a fit to the RPA's screening (on r2SCAN's bands) predicts that KGa<sub>3</sub> (I-4m2) has a screening wavenumber of 1.13 Å⁻¹.
a fit to the RPA's screening (on r2SCAN's bands) gives K<sub>2</sub>Ga<sub>2</sub>GeAs<sub>4</sub> (Ibam) a screening wavenumber of 1.14 Å⁻¹.
a fit to the RPA's screening (on r2SCAN's bands) predicts that HgAlS<sub>2</sub> (P2<sub>1</sub>/c) has a screening wavenumber of 1.24 Å⁻¹.
a fit to the RPA's screening (on r2SCAN's bands) gives BaSnS2 (Cc) a screening wavenumber of 1.20 Å⁻¹.